Computed values

crystal	space group	theory	remark	result
Mg2Hg2ZnTe5	R3m, no. 160	PET-OMat-S (machine-learned potential)	-	cell volume (hexagonal axes) 1034 Å³; number of atoms in the cell 30; volume per atom 34.45 Å³
BaSr7Zn4S12	Pm, no. 6	PET-OMat-S (machine-learned potential)	-	volume of the unit cell 588.6 Å³; number of formula units Z 1
HfSnGe2O8	Cmmm	DFT (r2SCAN)	-	volume of the unit cell 259.7 Å³; number of formula units Z 2
NaKSeO4	I-4, no. 82	DFT (r2SCAN)	-	unit cell volume (14 atoms) 285.0 Å³
δ-TaN	Fm-3m, no. 225	r2SCAN+D3	-	cell volume V 84.16 Å³; number of formula units Z 4
Li8SnO6	R-3, no. 148	r2SCAN+rVV10	-	unit-cell volume (hexagonal axes, 45 atoms) 387.4 Å³
Ag2SbOF5	Imm2, no. 44	AM05	-	volume of the unit cell 354.7 Å³; number of formula units Z 2; volume per atom 19.71 Å³
α-PbO2-type GeO2	Pbcn	DFT (r2SCAN)	-	unit-cell volume 109.5 Å³; number of atoms in the cell 12
Ag5GaCl8	I-4, no. 82	r2SCAN+rVV10	-	volume of the conventional unit cell 755.2 Å³; number of atoms in the cell 28
WPtAu	P4/nmm	r2SCAN+SOC	-	conventional cell volume 96.75 Å³; number of formula units Z 2
CuGaGeP3	I-42d, no. 122	r2SCAN+rVV10	-	unit-cell volume 910.1 Å³; number of atoms in the cell 48; volume per atom 18.96 Å³
CuGe2N3	Cmc21, no. 36	DFT (r2SCAN)	-	unit cell volume (Z = 4) 269.0 Å³
Ca3MgTe4O16	P2	DFT (r2SCAN)	-	cell volume V (24 atoms) 317.8 Å³
Y5PtCu2	I4/mcm, no. 140	DFT (r2SCAN)	-	cell volume (Z = 4) 768.3 Å³; volume per atom 24.01 Å³
RbK3U2Te6	C2/m	r2SCAN+rVV10	-	volume of the conventional unit cell 913.9 Å³; number of formula units Z 2
InGa5Sb6	Pmm2, no. 25	DFT (r2SCAN)	-	cell volume V (12 atoms) 357.9 Å³
BaCaAu2Bi2	C2/m, no. 12	DFT (PBEsol)	-	unit cell volume (12 atoms) 340.8 Å³; volume per atom 28.40 Å³
GaGe2As	R3m, no. 160	r2SCAN+rVV10	-	volume of the conventional unit cell (hexagonal axes, 12 atoms) 271.6 Å³
MoNiP	P-62m	DFT (r2SCAN)	-	cell volume (9 atoms) 109.2 Å³
GaAlN2	P3m1, no. 156	DFT (PBEsol)	-	conventional cell volume 43.77 Å³; number of atoms in the cell 4; volume per atom 10.94 Å³
Be(OH)2	P212121	DFT (r2SCAN)	-	unit cell volume (20 atoms) 145.4 Å³
KPt2Zn	R-3m, no. 166	r2SCAN+rVV10	-	cell volume V (hexagonal axes) 298.4 Å³; number of formula units Z 3
KRbH2I4	I422, no. 97	DFT-LDA	-	cell volume V 513.9 Å³; number of formula units Z 2; volume per atom 32.12 Å³
Mo	-	SevenNet-l3i5 (machine-learned potential)	-	unit cell volume (2 atoms) 31.90 Å³; volume per atom 15.95 Å³
MgSiN2	P3m1, no. 156	DFT (PBEsol)	-	volume of the conventional unit cell 43.47 Å³; number of atoms in the cell 4
Nb3Mo3Ni2	P4mm, no. 99	MACE-MPA-0 (machine-learned potential)	-	unit-cell volume (Z = 1) 123.7 Å³; volume per atom 15.46 Å³
TiV2Se4	C2/m, no. 12	DFT (r2SCAN)	-	unit cell volume (14 atoms) 277.6 Å³
Y2NiCu2	C2/m, no. 12	DFT (r2SCAN)	-	volume of the conventional unit cell 380.6 Å³; number of atoms in the cell 20
In4Al4P4Sb3As	R3m	DFT (PBE)	-	unit cell volume (hexagonal axes) 1312 Å³; number of formula units Z 3
HfOS	P213	DFT (PBEsol)	-	cell volume V (12 atoms) 178.4 Å³
GaOCl	Pca21, no. 29	r2SCAN+D4	-	unit cell volume 236.8 Å³; number of formula units Z 4; volume per atom 19.73 Å³
Ti3CoS6	R-3, no. 148	GFN1-xTB (tight binding)	doubtful: it relaxed to a cell whose proportions differ from the given one's by over 8%	volume of the unit cell (hexagonal axes, 30 atoms) 481.8 Å³; volume per atom 16.06 Å³